Simulation summary

AlScBa2S5 (Cmc2_1) by r2SCAN+rVV10 -> rms displacement at 298 K (Ba, a) 0.087 Å, rms displacement at 298 K (Ba, b) 0.110 Å, rms displacement at 298 K (Ba, c) 0.108 Å, rms displacement at 298 K (Sc, a) 0.087 Å, rms displacement at 298 K (Sc, b) 0.096 Å, rms displacement at 298 K (Sc, c) 0.096 Å